Simulation summary

Within PBEsol, LiLa2Pb (Fm-3m) is found to have an atomic volume of 29.3 Å^3/atom.

Within r²SCAN+rVV10, BaReO3Cl3 (P31c) is found to have a ρ of 4.23 g/cm^3 and an atomization energy per atom of 4.86 eV atom⁻¹.

BeP2O5F2 (I2_13) was studied in r2SCAN, where its ρ equals 1.11 g/cm^3, its formation energy ΔEcp relative to the most competing phases equals 8 meV atom⁻¹ and its atomization energy per atom equals 5.27 eV atom⁻¹.

Au (P = 4 GPa) was studied in r2SCAN, where its calculated band gap Eg equals 0.00 eV. Experiment gives Au (Fm-3m) at ambient pressure a band gap of 0 eV (a metal, no gap).

sulvanite-type Cu3TaSe4 was studied in r2SCAN, where its atomic volume equals 22.8 Å^3/atom.

Zr2TiMoSb2 (P-4m2) was studied in r2SCAN, where its ρ equals 7.82 g/cm^3, its atomization energy per atom equals 5.06 eV atom⁻¹ and its density of states at the Fermi level equals 0.54 per eV per atom.

Within r²SCAN+rVV10, BaInGe5 (Cmc2_1) is found to have an atomic volume of 24.1 Å^3/atom.

TlPO4 (I-4) was studied in HSE06, where its calculated smallest direct gap equals 4.38 eV.

ordered Ge0.8Sn0.2 (I-4m2) was studied in revTPSS, where its E_f equals 0.03 eV atom⁻¹.

Within r²SCAN+U, Ba2Cr(BO3)2 (C2/m) is found to have an E_f of -2.86 eV atom⁻¹.

Within PBE, Ba3TaTi2O9 (P4/mmm) is found to have a density of states N(E) averaged over approximately EF ± 0.4 eV of 0.196 states/eV per atom.

Within r²SCAN+rVV10, from the Fermi surface, Li5Al6H2F2 (R-3m) is found to have an average plasma frequency ωp of 5.66 eV.

Rh3CdB (Pm-3m) was studied in r2SCAN, where its net magnetization equals 0.00 μB per atom.

Within HSE06, Li2O (Fm-3m) (at 2 GPa) is found to have a calculated direct gap Eg,dir of 7.247 eV.

Within PBE, CsSmMnSe4 (P2_12_12_1) is found to have an atomic volume of 31.2 Å^3/atom.

NiPdTe (Pnma) was studied in r2SCAN, where its E_f equals -0.24 eV atom⁻¹.

Within r2SCAN, A15 Nb3Ge (remark: the magnetic order is undecided) is found to have a net magnetization of 0.13 μB per atom.

Within MEAM (force field), CsCl-type MgY (+1.6% [110] uniaxial strain) is found to have a minimum optical phonon frequency ω_min at the Γ point (imaginary modes negative) of 150.8 cm⁻¹.

CsSrI3 (Imma) (NSP calculation) was studied in r²SCAN+U, where its calculated smallest direct gap equals 4.56 eV.

Within GW (G₀W₀@HSE06), NaCl-type BaS (start: HSE06) is found to have a calculated band gap Eg of 4.09 eV. When it is measured, the band gap is 3.81 eV (NaCl structure, 2 K, indirect, X-Gamma).

Within r2SCAN, Li2PbGeO4 (I-42m) is found to have an E_f of -1.88 eV atom⁻¹.

Within WC, NaCl-type SrTe (under biaxial strain of -0.8% in the (001) plane) is found to have an atomic volume of 35.4 Å^3/atom.

NaCa2 (I4/mmm) was studied in anisotropic Eliashberg theory in PBEsol, where its Tc (aniso. Eliashberg) equals 0.0 K.

Within r²SCAN+rVV10, Ca3Mg2Au2Te2 (R-3m) is found to have an E_f of -1.09 eV atom⁻¹.